Tl2SiSe3 (P-1, triclinic), n-type conduction | r2SCAN with spin–orbit coupling | thermopower at 300 K for a doping level of 1e+18 cm⁻³ -557 μV/K | thermopower at 300 K for a doping level of 1e+19 cm⁻³ -362 μV/K | thermopower at 300 K for a doping level of 1e+20 cm⁻³ -190 μV/K | thermopower at 300 K for a doping level of 1e+21 cm⁻³ -62 μV/K
AlMg2SbO6 (R3, rhombohedral), n-type conduction | r2SCAN with spin–orbit coupling | thermopower at 300 K for a doping level of 1e+18 cm⁻³ -383 μV/K | thermopower at 300 K for a doping level of 1e+19 cm⁻³ -194 μV/K | thermopower at 300 K for a doping level of 1e+20 cm⁻³ -60 μV/K
Rb2Pt3S4 (Fmmm), electrons | r2SCAN with spin–orbit coupling | thermopower at 300 K for a doping level of 1e+18 cm⁻³ -601 μV/K | thermopower at 300 K for a doping level of 1e+19 cm⁻³ -404 μV/K | thermopower at 300 K for a doping level of 1e+20 cm⁻³ -220 μV/K | thermopower at 300 K for a doping level of 1e+21 cm⁻³ -84 μV/K
CuY3GeS7 (P6_3, hexagonal), hole-type charge carriers | HSE06 with spin–orbit coupling | thermopower at 300 K for a doping level of 1e+18 cm⁻³ 564 μV/K | thermopower at 300 K for a doping level of 1e+19 cm⁻³ 366 μV/K | thermopower at 300 K for a doping level of 1e+20 cm⁻³ 179 μV/K | thermopower at 300 K for a doping level of 1e+21 cm⁻³ 51 μV/K
Al8ZrC7 (R-3m, rhombohedral), hole-type charge carriers | r2SCAN with spin–orbit coupling (remark: The undoped crystal's own electrons and holes change the coefficient by 10 μV/K or more up to 10²⁰ per cm³ at 300 K, up to 10²¹ at 600 K and up to 10²¹ at 900 K, and the second set's often at heavier doping and lower temperature too. Those values, of which some even have their sign reversed, hang on the overlap, and on giving electrons and holes the same relaxation time. r2SCAN can close a real gap. HSE06 gives these bands a gap of 0.30 eV) | thermopower at 300 K for a doping level of 1e+18 cm⁻³ -71 μV/K | thermopower at 300 K for a doping level of 1e+19 cm⁻³ -69 μV/K | thermopower at 300 K for a doping level of 1e+20 cm⁻³ -30 μV/K | thermopower at 300 K for a doping level of 1e+21 cm⁻³ 75 μV/K
TaAgF6 (P-31c, trigonal), hole-type charge carriers | r2SCAN with spin–orbit coupling (remark: The holes are so heavy that they may hop rather than move in bands, which the calculation assumes) | thermopower at 300 K for a doping level of 1e+18 cm⁻³ 806 μV/K | thermopower at 300 K for a doping level of 1e+19 cm⁻³ 608 μV/K | thermopower at 300 K for a doping level of 1e+20 cm⁻³ 410 μV/K | thermopower at 300 K for a doping level of 1e+21 cm⁻³ 212 μV/K
MgCdS2 (P-4m2), electrons | r2SCAN with spin–orbit coupling | thermopower at 300 K for a doping level of 1e+18 cm⁻³ -308 μV/K | thermopower at 300 K for a doping level of 1e+19 cm⁻³ -132 μV/K | thermopower at 300 K for a doping level of 1e+20 cm⁻³ -35 μV/K
TiSrGeO5 (P2_1/c, monoclinic), hole-type charge carriers | r2SCAN with spin–orbit coupling | thermopower at 300 K for a doping level of 1e+18 cm⁻³ 732 μV/K | thermopower at 300 K for a doping level of 1e+19 cm⁻³ 534 μV/K | thermopower at 300 K for a doping level of 1e+20 cm⁻³ 337 μV/K | thermopower at 300 K for a doping level of 1e+21 cm⁻³ 153 μV/K
Sb4Se3 (R-3m, rhombohedral), hole-type charge carriers | HSE06 with spin–orbit coupling | thermopower at 300 K for a doping level of 1e+18 cm⁻³ 35 μV/K | thermopower at 300 K for a doping level of 1e+19 cm⁻³ 34 μV/K
Li4O3H3Br (P2_1/m, monoclinic), n-type conduction | HSE06 with spin–orbit coupling | thermopower at 300 K for a doping level of 1e+18 cm⁻³ -416 μV/K | thermopower at 300 K for a doping level of 1e+19 cm⁻³ -224 μV/K | thermopower at 300 K for a doping level of 1e+20 cm⁻³ -75 μV/K
C6H6CaCl2N2O (Pc, monoclinic), n-type conduction | r2SCAN with spin–orbit coupling | thermopower at 300 K for a doping level of 1e+18 cm⁻³ -625 μV/K | thermopower at 300 K for a doping level of 1e+19 cm⁻³ -427 μV/K | thermopower at 300 K for a doping level of 1e+20 cm⁻³ -231 μV/K
PtK2H4 (P4_2/mnm, tetragonal), hole-type charge carriers | r2SCAN with spin–orbit coupling (remark: The holes are so heavy that they may hop rather than move in bands, which the calculation assumes) | thermopower at 300 K for a doping level of 1e+18 cm⁻³ 848 μV/K | thermopower at 300 K for a doping level of 1e+19 cm⁻³ 649 μV/K | thermopower at 300 K for a doping level of 1e+20 cm⁻³ 450 μV/K | thermopower at 300 K for a doping level of 1e+21 cm⁻³ 249 μV/K
CaIn2O4 (Cmcm), electrons | r2SCAN with spin–orbit coupling | thermopower at 300 K for a doping level of 1e+18 cm⁻³ -324 μV/K | thermopower at 300 K for a doping level of 1e+19 cm⁻³ -144 μV/K | thermopower at 300 K for a doping level of 1e+20 cm⁻³ -38 μV/K
antiperovskite AlHo3C, n-type conduction | HSE06 hybrid DFT | thermopower at 300 K for a doping level of 1e+18 cm⁻³ -32 μV/K | thermopower at 300 K for a doping level of 1e+19 cm⁻³ -34 μV/K | thermopower at 300 K for a doping level of 1e+20 cm⁻³ -41 μV/K | thermopower at 300 K for a doping level of 1e+21 cm⁻³ -26 μV/K
Ca2Sb (I4/mmm), electrons | HSE06 with spin–orbit coupling | thermopower at 300 K for a doping level of 1e+18 cm⁻³ -514 μV/K | thermopower at 300 K for a doping level of 1e+19 cm⁻³ -317 μV/K | thermopower at 300 K for a doping level of 1e+20 cm⁻³ -132 μV/K | thermopower at 300 K for a doping level of 1e+21 cm⁻³ -32 μV/K
Al2CuAsSe2 (I-4m2, tetragonal), n-type conduction | HSE06 with spin–orbit coupling | thermopower at 300 K for a doping level of 1e+18 cm⁻³ -303 μV/K | thermopower at 300 K for a doping level of 1e+19 cm⁻³ -131 μV/K | thermopower at 300 K for a doping level of 1e+20 cm⁻³ -53 μV/K
TiGeTe4 (Cmc2_1, orthorhombic), hole-type charge carriers | r2SCAN with spin–orbit coupling (remark: The undoped crystal's own electrons and holes change the coefficient by 10 μV/K or more up to 10¹⁸ per cm³ at 300 K, up to 10¹⁹ at 600 K and up to 10²⁰ at 900 K, and the second set's often at heavier doping and lower temperature too. Those values hang on the gap, and on giving electrons and holes the same relaxation time. r2SCAN usually makes a gap too narrow) | thermopower at 300 K for a doping level of 1e+18 cm⁻³ 388 μV/K | thermopower at 300 K for a doping level of 1e+19 cm⁻³ 225 μV/K | thermopower at 300 K for a doping level of 1e+20 cm⁻³ 106 μV/K | thermopower at 300 K for a doping level of 1e+21 cm⁻³ 39 μV/K
delafossite InCuO2, hole-type charge carriers | HSE06 with spin–orbit coupling | thermopower at 300 K for a doping level of 1e+18 cm⁻³ 757 μV/K | thermopower at 300 K for a doping level of 1e+19 cm⁻³ 559 μV/K | thermopower at 300 K for a doping level of 1e+20 cm⁻³ 361 μV/K | thermopower at 300 K for a doping level of 1e+21 cm⁻³ 170 μV/K
palmierite-type V2Sr3O8, n-type conduction | HSE06 with spin–orbit coupling | thermopower at 300 K for a doping level of 1e+18 cm⁻³ -678 μV/K | thermopower at 300 K for a doping level of 1e+19 cm⁻³ -480 μV/K | thermopower at 300 K for a doping level of 1e+20 cm⁻³ -284 μV/K | thermopower at 300 K for a doping level of 1e+21 cm⁻³ -108 μV/K
sulvanite NbCu3Te4, hole-type charge carriers | HSE06 with spin–orbit coupling | thermopower at 300 K for a doping level of 1e+18 cm⁻³ 444 μV/K | thermopower at 300 K for a doping level of 1e+19 cm⁻³ 251 μV/K | thermopower at 300 K for a doping level of 1e+20 cm⁻³ 96 μV/K | thermopower at 300 K for a doping level of 1e+21 cm⁻³ 36 μV/K
VSmO4 (I4_1/amd, tetragonal), hole-type charge carriers | r2SCAN with spin–orbit coupling | thermopower at 300 K for a doping level of 1e+18 cm⁻³ 761 μV/K | thermopower at 300 K for a doping level of 1e+19 cm⁻³ 563 μV/K | thermopower at 300 K for a doping level of 1e+20 cm⁻³ 367 μV/K | thermopower at 300 K for a doping level of 1e+21 cm⁻³ 184 μV/K
X2-Lu2SiO5 (C2/c, monoclinic), n-type conduction | r2SCAN with spin–orbit coupling | thermopower at 300 K for a doping level of 1e+18 cm⁻³ -397 μV/K | thermopower at 300 K for a doping level of 1e+19 cm⁻³ -207 μV/K | thermopower at 300 K for a doping level of 1e+20 cm⁻³ -65 μV/K
SnO (Cmce, orthorhombic), n-type conduction | HSE06 with spin–orbit coupling | thermopower at 300 K for a doping level of 1e+18 cm⁻³ -478 μV/K | thermopower at 300 K for a doping level of 1e+19 cm⁻³ -283 μV/K | thermopower at 300 K for a doping level of 1e+20 cm⁻³ -112 μV/K | thermopower at 300 K for a doping level of 1e+21 cm⁻³ -30 μV/K
defect chalcopyrite Ga2CdS4 (I-4, tetragonal), hole-type charge carriers | HSE06 with spin–orbit coupling | thermopower at 300 K for a doping level of 1e+18 cm⁻³ 652 μV/K | thermopower at 300 K for a doping level of 1e+19 cm⁻³ 454 μV/K | thermopower at 300 K for a doping level of 1e+20 cm⁻³ 263 μV/K | thermopower at 300 K for a doping level of 1e+21 cm⁻³ 106 μV/K
SrZrN2 (R-3m), electrons | HSE06 with spin–orbit coupling | thermopower at 300 K for a doping level of 1e+18 cm⁻³ -464 μV/K | thermopower at 300 K for a doping level of 1e+19 cm⁻³ -270 μV/K | thermopower at 300 K for a doping level of 1e+20 cm⁻³ -104 μV/K | thermopower at 300 K for a doping level of 1e+21 cm⁻³ -26 μV/K
AgZnInF6 (P-31c), electrons | HSE06 with spin–orbit coupling | thermopower at 300 K for a doping level of 1e+18 cm⁻³ -404 μV/K | thermopower at 300 K for a doping level of 1e+19 cm⁻³ -212 μV/K | thermopower at 300 K for a doping level of 1e+20 cm⁻³ -66 μV/K
AgBiMo4O14 (I4), holes | r2SCAN with spin–orbit coupling (remark: The holes are so heavy that they may hop rather than move in bands, which the calculation assumes) | thermopower at 300 K for a doping level of 1e+18 cm⁻³ 756 μV/K | thermopower at 300 K for a doping level of 1e+19 cm⁻³ 557 μV/K | thermopower at 300 K for a doping level of 1e+20 cm⁻³ 357 μV/K | thermopower at 300 K for a doping level of 1e+21 cm⁻³ 146 μV/K
Ge2Sb2Te5 (Cm), electrons | HSE06 with spin–orbit coupling | thermopower at 300 K for a doping level of 1e+18 cm⁻³ -25 μV/K | thermopower at 300 K for a doping level of 1e+19 cm⁻³ -37 μV/K | thermopower at 300 K for a doping level of 1e+20 cm⁻³ -60 μV/K | thermopower at 300 K for a doping level of 1e+21 cm⁻³ -14 μV/K
Cu3YS3 (P-31m, trigonal), n-type conduction | HSE06 with spin–orbit coupling | thermopower at 300 K for a doping level of 1e+18 cm⁻³ -603 μV/K | thermopower at 300 K for a doping level of 1e+19 cm⁻³ -406 μV/K | thermopower at 300 K for a doping level of 1e+20 cm⁻³ -217 μV/K | thermopower at 300 K for a doping level of 1e+21 cm⁻³ -78 μV/K
orthorhombic Cu2GeSe3 (Imm2), holes | r2SCAN with spin–orbit coupling (remark: The undoped crystal's own electrons and holes change the coefficient by 10 μV/K or more up to 10²¹ per cm³ at 300 K, up to 10²¹ at 600 K and up to 10²¹ at 900 K, and the second set's often at heavier doping and lower temperature too. Those values, of which some even have their sign reversed, hang on the overlap, and on giving electrons and holes the same relaxation time. r2SCAN can close a real gap) | thermopower at 300 K for a doping level of 1e+18 cm⁻³ 3 μV/K | thermopower at 300 K for a doping level of 1e+19 cm⁻³ 3 μV/K | thermopower at 300 K for a doping level of 1e+20 cm⁻³ 7 μV/K | thermopower at 300 K for a doping level of 1e+21 cm⁻³ 25 μV/K